{"formula": "PtCu", "sg": "P4mm", "xc": "MEAM (force field)", "cell volume V (6 atoms) [Å³]": 81.09, "volume per atom [Å³]": 13.52}
{"formula": "V2AlO4", "sg": "Imma", "xc": "GGA-PBEsol", "cell volume V [Å³]": 283.4, "number of formula units Z": 4, "volume per atom [Å³]": 10.12}
{"formula": "Hg6S2TeSe3", "sg": "P1", "xc": "r²SCAN", "cell volume V [Å³]": 351.0, "number of formula units Z": 1}
{"formula": "MgSn2O3", "sg": "Pmm2", "xc": "GGA-PBEsol", "cell volume V (Z = 2) [Å³]": 210.6}
{"formula": "Cs2Pd(NO3)4", "sg": "P21/c", "xc": "r²SCAN", "cell volume V (Z = 2) [Å³]": 664.6}
{"formula": "Ti6VRh5", "sg": "Cmmm", "xc": "GGA-PBEsol", "cell volume V [Å³]": 343.8, "number of formula units Z": 2, "volume per atom [Å³]": 14.33}
{"formula": "Pb3Hg2Br6", "sg": "C2/m", "xc": "r2SCAN+rVV10", "cell volume V [Å³]": 674.5, "number of formula units Z": 2}
{"formula": "GaAlNSb", "sg": "Pmm2", "xc": "GGA-PBE", "cell volume V [Å³]": 75.92, "number of atoms in the cell": 4}
{"formula": "K2HfSb2", "sg": "Ibam", "xc": "GGA-PBE", "cell volume V (Z = 4) [Å³]": 813.6}
{"formula": "Mg2CdS3", "sg": "Cmc21", "xc": "PET-OMat-S (machine-learned potential)", "cell volume V [Å³]": 577.5, "number of formula units Z": 4}
{"formula": "TiOs2Ge", "sg": "Fm-3m", "xc": "LDA", "cell volume V (Z = 4) [Å³]": 217.9, "volume per atom [Å³]": 13.62}
{"formula": "Fe2O(SO4)2·8H2O", "sg": "P-1", "xc": "r2SCAN+U+rVV10", "cell volume V [Å³]": 378.9, "number of formula units Z": 1, "volume per atom [Å³]": 10.24}
{"formula": "melonite (nickel ditelluride)", "xc": "LDA", "cell volume V [Å³]": 64.14, "number of formula units Z": 1}
{"formula": "Pt2Pd3Si4", "sg": "P3m1", "xc": "PET-OMat-S (machine-learned potential)", "cell volume V [Å³]": 147.7, "number of formula units Z": 1}
{"formula": "Cd4S3Te", "sg": "Cm", "xc": "vdW-DF-cx", "cell volume V (16 atoms) [Å³]": 438.6}
{"formula": "CdZn5S4Te2", "sg": "R3", "xc": "GGA-PBEsol", "cell volume V (hexagonal axes) [Å³]": 822.9, "number of atoms in the cell": 36, "volume per atom [Å³]": 22.86}
{"formula": "Sn2GeSi", "sg": "P-4m2", "xc": "PET-OMAD-S (machine-learned potential)", "cell volume V [Å³]": 110.8, "number of formula units Z": 1, "volume per atom [Å³]": 27.70}
{"formula": "LiMnS2", "sg": "I-42d", "xc": "r2SCAN+rVV10", "cell volume V (Z = 4) [Å³]": 301.1}
{"formula": "SrHgAsI", "sg": "R-3m", "xc": "optB88-vdW", "cell volume V (hexagonal axes, 24 atoms) [Å³]": 812.4, "volume per atom [Å³]": 33.85}
{"formula": "BaCu2O4", "sg": "Cmmm", "xc": "r2SCAN+rVV10", "cell volume V (Z = 2) [Å³]": 214.5, "volume per atom [Å³]": 15.32}
{"formula": "Al2Ga2P2AsSb", "sg": "Pmm2", "xc": "HISS", "cell volume V [Å³]": 181.4, "number of formula units Z": 1}
{"formula": "AgAlS2", "sg": "P3m1", "xc": "r2SCAN+rVV10", "cell volume V [Å³]": 72.52, "number of atoms in the cell": 4, "volume per atom [Å³]": 18.13}
{"formula": "DyWB4", "sg": "Pbam", "xc": "r²SCAN", "cell volume V (Z = 4) [Å³]": 253.4}
{"formula": "Sn2ScTaO6", "sg": "P4/mmm", "xc": "SevenNet-l3i5 (machine-learned potential)", "cell volume V (Z = 1) [Å³]": 135.8}
{"formula": "BaScSiF", "sg": "P4/nmm", "xc": "HSE", "cell volume V (Z = 2) [Å³]": 201.6}
{"formula": "Hf10Ga6N", "sg": "P-31m", "xc": "PET-MAD-S 1.6 (machine-learned potential)", "cell volume V (Z = 1) [Å³]": 310.0, "volume per atom [Å³]": 18.24}
{"formula": "Mg3Rh3In", "sg": "R-3m", "xc": "PET-OMat-S (machine-learned potential)", "cell volume V (hexagonal axes, Z = 3) [Å³]": 370.2}
{"formula": "Pt4GeSi3", "sg": "Pm", "xc": "PET-OMat-S (machine-learned potential)", "cell volume V [Å³]": 125.6, "number of formula units Z": 1, "volume per atom [Å³]": 15.70}
{"formula": "ZrGe (zirconium monogermanide)", "sg": "Fm-3m", "xc": "r²SCAN", "cell volume V [Å³]": 163.8, "number of formula units Z": 4}
{"formula": "Pt2Ga3Ge", "sg": "Pnma", "xc": "r²SCAN", "cell volume V (Z = 4) [Å³]": 423.1}
{"formula": "Li4CdP2", "sg": "P3m1", "xc": "r2SCAN+rVV10", "cell volume V (7 atoms) [Å³]": 116.4}
{"formula": "W5Ag3", "sg": "Immm", "xc": "r²SCAN", "cell volume V [Å³]": 259.4, "number of formula units Z": 2}